First-principles data

Formula  Space group  Case  Theory  Remark  Result
BaO₃Sr₂  No. 164  Li substitutional on Sr (Li_{Sr})  r2SCAN with HSE06 band edges  further charges may be stable  zero-phonon line energy E_ZPL for capture of an electron by the defect with charge 0 3.16 eV; relaxation energy for electron capture in charge state 0 0.91 eV; average phonon energy for electron capture in charge state 0 39 meV; lower limit of the Huang-Rhys parameter for electron capture at q = 0 23.3; classical barrier for nonradiative electron capture in the 0 charge state 1.40 eV; E_em (radiative e⁻ capture, initial charge 0) 2.25 eV
α-Mg2V2O7  P21/c  Si on V's site, site 4e at 0.19 0.02 0.81  r2SCAN with HSE06 band edges  further charges may be stable  zero-phonon line energy E_ZPL for capture of an electron by the defect with charge 0 2.93 eV; relaxation energy for electron capture in charge state 0 1.07 eV; average phonon energy for electron capture in charge state 0 72 meV; lower limit of the Huang-Rhys parameter for electron capture at q = 0 15.0; classical barrier for nonradiative electron capture in the 0 charge state 0.80 eV; E_em (radiative e⁻ capture, initial charge 0) 1.85 eV
α-beryllium iodide  No. 72  Te substitutional on I (Te_{I})  r2SCAN+rVV10 with HSE06 band edges  -  zero-phonon line energy E_ZPL for capture of an electron by the defect with charge 0 2.61 eV; relaxation energy for electron capture in charge state 0 0.43 eV; average phonon energy for electron capture in charge state 0 43 meV; classical barrier for nonradiative electron capture in the 0 charge state 2.79 eV; E_em (radiative e⁻ capture, initial charge 0) 2.18 eV; photoluminescence linewidth at 300 K for recombination of a conduction-band electron with the defect in charge state 0 0.39 eV
CN₄Si₂  No. 41  Ge substitutional on C (Ge_{C})  DD-RSH-CAM  -  ZPL (h⁺ capture at q = -1) 3.73 eV; E_rel (h⁺ capture at q = -1) 1.17 eV; average phonon energy ⟨ħω⟩ for hole trapping at a defect of charge -1 74 meV; classical barrier height E_b for nonradiative h⁺ capture at q = -1 1.39 eV; free-to-bound emission peak (radiative hole capture, initial q = -1) 2.56 eV; photoluminescence linewidth at 300 K for recombination of a valence-band hole with the defect in charge state -1 0.74 eV
alpha-silicon nitride  -  As substitutional on Si (As_{Si}), 6c site (0.08, 0.51, 0)  r2SCAN with HSE06 band edges  further charges may be stable  zero-phonon line energy E_ZPL for capture of an electron by the defect with charge 0 3.16 eV; relaxation energy for electron capture in charge state 0 2.04 eV; average phonon energy for electron capture in charge state 0 62 meV; classical barrier for nonradiative electron capture in the 0 charge state 0.16 eV; E_em (radiative e⁻ capture, initial charge 0) 1.13 eV; photoluminescence linewidth at 300 K for recombination of a conduction-band electron with the defect in charge state 0 0.92 eV
monoclinic zirconia  No. 14  S substitutional on O (S_{O}), atomic position 4e: 0.43, 0.17, 0.66  r2SCAN with HSE06 band edges  further charges may be stable  zero-phonon line energy E_ZPL for capture of an electron by the defect with charge +2 2.76 eV; relaxation energy for electron capture in charge state +2 1.98 eV; average phonon energy for electron capture in charge state +2 42 meV; lower limit of the Huang-Rhys parameter for electron capture at q = +2 47.0; classical barrier for nonradiative electron capture in the +2 charge state 0.08 eV
orthorhombic cadmium diphosphide  -  Ge substitutional on P (Ge_{P}), site 4a: 0.12 0.44 0.35  r2SCAN with HSE06 band edges  -  zero-phonon line energy E_ZPL for capture of an electron by the defect with charge 0 1.39 eV; relaxation energy for electron capture in charge state 0 0.17 eV; average phonon energy for electron capture in charge state 0 22 meV; lower limit of the Huang-Rhys parameter for electron capture at q = 0 7.7; classical barrier for nonradiative electron capture in the 0 charge state 2.22 eV; E_em (radiative e⁻ capture, initial charge 0) 1.22 eV
Mg₂O₈Pt₃  No. 12  Al substitutional on Mg (Al_{Mg})  r2SCAN with HSE06 band edges  -  ZPL (h⁺ capture at q = 0) 1.90 eV
cesium hexafluorobismuthate (CsBiF₆)  No. 148  F-site vacancy (V_{F})  r2SCAN with HSE06 band edges  -  ZPL (h⁺ capture at q = 0) 2.91 eV; E_rel (h⁺ capture at q = 0) 1.36 eV; average phonon energy ⟨ħω⟩ for hole trapping at a defect of charge 0 41 meV; classical barrier height E_b for nonradiative h⁺ capture at q = 0 0.44 eV; free-to-bound emission peak (radiative hole capture, initial q = 0) 1.55 eV; photoluminescence linewidth at 300 K for recombination of a valence-band hole with the defect in charge state 0 0.68 eV
Ca₅Ga₆O₁₄  No. 36  antisite Ca on the Ga sublattice (Ca_{Ga}), 8b site (0.24, 0.1, 0.27)  r2SCAN with HSE06 band edges  further charges may be stable  zero-phonon line energy E_ZPL for capture of an electron by the defect with charge 0 3.36 eV; relaxation energy for electron capture in charge state 0 1.09 eV; average phonon energy for electron capture in charge state 0 54 meV; lower limit of the Huang-Rhys parameter for electron capture at q = 0 20.3; classical barrier for nonradiative electron capture in the 0 charge state 1.17 eV; E_em (radiative e⁻ capture, initial charge 0) 2.26 eV
AlAs₂K₃  No. 2  Al-site vacancy (V_{Al}), 2i position, fractional coordinates 0.43, 0.28, 0.08  r2SCAN+rVV10 with HSE06 band edges  further charges may be stable  ZPL (h⁺ capture at q = 0) 0.74 eV; classical barrier height E_b for nonradiative h⁺ capture at q = 0 0.00 eV
magnesium orthovanadate (Mg₃V₂O₈)  No. 166  Ni substitutional on Mg (Ni_{Mg})  r2SCAN with HSE06 band edges  -  zero-phonon line energy E_ZPL for capture of an electron by the defect with charge +1 3.66 eV; relaxation energy for electron capture in charge state +1 0.92 eV; average phonon energy for electron capture in charge state +1 79 meV; lower limit of the Huang-Rhys parameter for electron capture at q = +1 11.7; E_em (radiative e⁻ capture, initial charge +1) 2.74 eV